Computed values

Calculations on Ni2CoSi6 [Immm] with MACE-MPA-0 (machine-learned potential) yield a cell volume of 238.1 Å³ and a number of formula units Z of 2.
Calculations on Ti2BiO5 [C2/m] with r²SCAN+U+rVV10 yield a cell volume of 424.0 Å³ and a number of atoms in the cell of 32.
Calculations on Pr4AsS3 [Pm-3m] with r2SCAN yield a cell volume (Z = 1) of 203.7 Å³.
Calculations on Ti10Co2N5TeI2 [P-4m2] with r2SCAN yield a cell volume (Z = 2) of 704.0 Å³ and a volume per atom of 17.60 Å³.